Simulation summary

With r2SCAN, we obtain for LaMnFeSi$_{2}$ (space group I-4m2, No. 119) a total magnetic moment of 0.00 μB/formula unit.
With r2SCAN+rVV10, we obtain for Li$_{3}$SrGeN$_{2}$ (space group P2$_{1}$/m, No. 11) a total magnetic moment of 0.00 μB/formula unit.
Calculations on Cs2LiTiF6 (space group C2/m) with r2SCAN+U yield a total magnetic moment of 1.0 μB/formula unit.
Calculations on Li$_{3}$NiIr$_{5}$Zn (space group Cm, No. 8) with PBEsol yield a total magnetic moment of 0.00 μB/formula unit.
With r2SCAN+rVV10, we obtain for RhBi$_{3}$ (space group Pnma, No. 62) a total magnetic moment of 0.00 μB/formula unit.
With r2SCAN, we obtain for VFe2Pt3 (space group P4/mmm) (remark: other calculations of this phase find no net moment) a total magnetic moment of 6.57 μB/formula unit.
Calculations on CuCo$_{5}$ (space group Cmmm, No. 65) with WC (remark: another spin order may be lower) yield a total magnetic moment of 7.97 μB/formula unit.
Calculations on La$_{3}$Mg$_{2}$Ag$_{3}$Cd (space group Amm2, No. 38) with r2SCAN yield a total magnetic moment of 0.00 μB/formula unit.
With mBEEF, we obtain for Ta4OsFe3 (space group P4/mmm) (remark: another spin order may be lower) a total magnetic moment of 3.98 μB/formula unit.
With r2SCAN, we obtain for Ti$_{8}$NiCu$_{3}$ (space group P4/mmm, No. 123) (remark: the magnetic order is undecided) a total magnetic moment of 0.00 μB/formula unit.
Calculations on ZnMnSi$_{2}$O$_{6}$ (space group C2/c, No. 15) with r2SCAN+U yield a total magnetic moment of 0.00 μB/formula unit.
With r2SCAN, we obtain for V5Ga2C3 (space group R-3m) a total magnetic moment of 0.00 μB/formula unit.
Calculations on gadolinium aluminate (space group R-3c, No. 167) with PBEsol+U+D4 (remark: other calculations of this phase find no net moment) yield a total magnetic moment of 7.0 μB/formula unit.
Calculations on Fe2PtPd (space group Pmmm) with rSCAN (remark: another spin order may be lower) yield a total magnetic moment of 6.95 μB/formula unit.
Calculations on LiSrF$_{3}$ (space group Pm-3m, No. 221) with r2SCAN yield a total magnetic moment of 0.00 μB/formula unit.
With r2SCAN+rVV10, we obtain for Mg$_{2}$HfSe$_{4}$ (space group P4$_{1}$22, No. 91) a total magnetic moment of 0.00 μB/formula unit.
With r2SCAN, we obtain for Co2Ni2Cu (space group P-3m1) a total magnetic moment of 0.00 μB/formula unit.
With PBE+U, we obtain for BaFeO$_{3}$ (space group P6$_{3}$/mmc, No. 194) (remark: other calculations of this phase find no net moment) a total magnetic moment of 3.83 μB/formula unit.
Calculations on TiMo$_{6}$Se$_{2}$S$_{6}$ (space group R-3, No. 148) with r2SCAN yield a total magnetic moment of 0.00 μB/formula unit.
Calculations on RePt$_{7}$ (space group Fm-3m, No. 225) with r2SCAN yield a total magnetic moment of 2.29 μB/formula unit.
Calculations on Rb$_{2}$ScGaF$_{6}$ (space group Fm-3m, No. 225) with r2SCAN yield a total magnetic moment of 0.00 μB/formula unit.
Calculations on antimony(III) oxyfluoride (space group R3, No. 146) with r2SCAN+D4 yield a total magnetic moment of 0.00 μB/formula unit.
Calculations on CaFe$_{2}$B$_{4}$ (space group Immm, No. 71) with r2SCAN (remark: the magnetic order is undecided) yield a total magnetic moment of 4.64 μB/formula unit.
Calculations on Sr2RhNbO6 (space group P21/c) with r2SCAN yield a total magnetic moment of 0.00 μB/formula unit.
Calculations on Ba$_{2}$ZnAsN (space group P-1, No. 2) with r2SCAN yield a total magnetic moment of 0.00 μB/formula unit.
With r2SCAN+rVV10, we obtain for Zr$_{2}$N$_{2}$ICl (space group C2/m, No. 12) a total magnetic moment of 0.00 μB/formula unit.
Calculations on CsBeNpTe$_{3}$ (space group P2$_{1}$/m, No. 11) with r2SCAN+rVV10 yield a total magnetic moment of 0.00 μB/formula unit.
Calculations on Gd$_{2}$CoSn$_{4}$ (space group Pnma, No. 62) with r2SCAN (remark: the magnetic order is undecided) yield a total magnetic moment of 0.06 μB/formula unit.
With LDA, we obtain for NdAlGe (space group I4$_{1}$md, No. 109) (remark: other calculations of this phase find no net moment) a total magnetic moment of 3.49 μB/formula unit.
With r2SCAN, we obtain for InAl$_{4}$N$_{5}$ (space group Cmc2$_{1}$, No. 36) a total magnetic moment of 0.00 μB/formula unit.
Calculations on Zr2TiN3 (space group Immm) with r2SCAN yield a total magnetic moment of 0.00 μB/formula unit.
With r2SCAN, we obtain for PuGa2 (space group P6/mmm) a total magnetic moment of 5.78 μB/formula unit.